DFT results

formula	symmetry	method	remark	result
trigonal GaAsHCl	P3m1	r2SCAN+rVV10	-	unit cell volume 85.28 Å³; number of formula units Z 1
rhombohedral Mg-Rh-Sn compound Mg2Rh4Sn3	R-3m	r²SCAN	-	unit cell volume (hexagonal axes) 463.0 Å³; number of atoms in the cell 27; volume per atom 17.15 Å³
SrBaHf2O6	P4/mmm	LDA	-	unit cell volume 136.8 Å³; number of atoms in the cell 10
monoclinic Cu2MgV2O8 (copper magnesium vanadium oxide)	P21/c	r2SCAN+U	-	unit cell volume (52 atoms) 616.7 Å³
trigonal La-Sc-Ni-Ga compound LaScNi2Ga2	P-3m1	MACE-MPA-0 (machine-learned potential)	-	unit cell volume (Z = 1) 112.6 Å³
monoclinic Ag-Zn-In compound Ag4ZnIn2	C2/m	BEEF-vdW	-	unit cell volume (14 atoms) 293.0 Å³
trigonal Li2CaSiO4	P3121	rigid-ion Morse (force field)	-	unit cell volume 266.8 Å³; number of formula units Z 3; volume per atom 11.12 Å³
AsTeCl	P21/c	r2SCAN+D4	-	unit cell volume 329.5 Å³; number of formula units Z 4
tetragonal NdFe2Si2 (neodymium iron silicide)	I4/mmm	r²SCAN	-	unit cell volume 164.9 Å³; number of atoms in the cell 10
tetragonal RhNiSi2 (rhodium nickel silicide)	P4mm	SevenNet-l3i5 (machine-learned potential)	doubtful: it relaxed to a cell whose proportions differ from the given one's by over 8%	unit cell volume (4 atoms) 50.48 Å³
Cs2PbF6	P-3m1	r²SCAN	-	unit cell volume (Z = 1) 179.1 Å³
tetragonal VAs (vanadium arsenide)	I41md	PET-OMAD-S (machine-learned potential)	-	unit cell volume (8 atoms) 117.3 Å³
orthorhombic CsSnClI2	Pmmm	SevenNet-0 (machine-learned potential)	-	unit cell volume 221.1 Å³; number of formula units Z 1
monoclinic TcO3F	P21/c	r2SCAN+rVV10	-	unit cell volume 260.0 Å³; number of formula units Z 4
Rh3Pt	Pm-3m	r²SCAN	-	unit cell volume 56.40 Å³; number of formula units Z 1
zinc blende AlN	-	r2SCAN-L	-	unit cell volume 83.20 Å³; number of atoms in the cell 8
monoclinic SrAcGaS4 (strontium actinium gallium sulfide)	P21/m	r2SCAN+rVV10	-	unit cell volume (Z = 2) 352.1 Å³; volume per atom 25.15 Å³
SrPt3B2	P6/mmm	r²SCAN	-	unit cell volume (6 atoms) 87.24 Å³
monoclinic Y2ScIn3N6 (yttrium scandium indium nitride)	Pm	PET-MAD-S 1.6 (machine-learned potential)	-	unit cell volume (12 atoms) 183.5 Å³
monoclinic Sn2In2Te5 (tin indium telluride)	Cm	HSE	-	unit cell volume (18 atoms) 603.2 Å³; volume per atom 33.51 Å³
Ba4Zr3TiO12	I4mm	HSE	-	unit cell volume 568.4 Å³; number of formula units Z 2
monoclinic ordered In1.5Al0.5S3	Cm	rVV10	-	unit cell volume 465.8 Å³; number of atoms in the cell 20; volume per atom 23.29 Å³
TiTaSbO6	Cc	r2SCANh	-	unit cell volume (Z = 4) 440.3 Å³; volume per atom 12.23 Å³
monoclinic Pd6Ag3Ge (palladium silver germanide)	P21/m	r²SCAN	-	unit cell volume (Z = 2) 313.0 Å³